First-principles data

Task: estimate the r2SCAN result for SrMgZnSn2 (#129).
Answer: principal component of the electric field gradient at the strontium site 1.92 ×10²¹ V/m², strontium electric field gradient (EFG) asymmetry parameter 0.00, Sr quadrupolar coupling magnitude 14.2 MHz, highest NQR transition frequency for Sr 2.36 MHz, principal component of the electric field gradient at the magnesium site -0.42 ×10²¹ V/m² and magnesium electric field gradient (EFG) asymmetry parameter 0.00

Q: What does r2SCAN give for PtInGa (#189)?
A: The hyperbolic window width is 0.00 eV and the avg. Im ε_inter for λ from 800 to 2500 nm is 63.

Q: What does r2SCAN+rVV10 give for Cs3CdBr5 (#140)?
A: The theoretical smallest direct gap is 3.66 eV.

Task: estimate the r2SCAN result for Ca2InGa7 (P-4m2).
Answer: electronic DOS at the Fermi energy 0.20 per eV per atom

Q: What does r2SCAN with HSE06 band edges give for V_Si in sillenite-type bismuth silicon oxide (remark: further charges may be stable)?
A: The double donor level (+/2+) above Ev is 0.28 eV, the double donor level (+/2+) below Ec is 3.32 eV, the transition level (4-/+) above Ev is 1.27 eV and the transition level (4-/+) below Ec is 2.34 eV.

Task: estimate the r2SCAN result for LaHfPd2 (#166).
Answer: La 5d electron count per atom (filled states) 2.1, lanthanum 5d band centre (filled states only, Fermi level at zero) -2.00 eV, La 4f electron count per atom (filled states) 0.1, lanthanum 4f band centre (filled states only, Fermi level at zero) -1.88 eV, Hf 5d electron count per atom (filled states) 2.7 and hafnium 5d band centre (filled states only, Fermi level at zero) -2.26 eV

Q: What does PBEsol give for IrRhIn2 (#47)?
A: The lowest optical phonon frequency at Γ (imaginary shown as negative) is 98.30 1/cm, the electron-phonon coupling constant λ is 0.199 and the electron mean free path (EMFP) at room temperature is 28.32 nm.

Q: What does MACE-MPA-0 (machine-learned potential) give for Ca2Co3Ag (#166)?
A: The lowest optical phonon frequency at Γ (imaginary shown as negative) is 57.16 1/cm.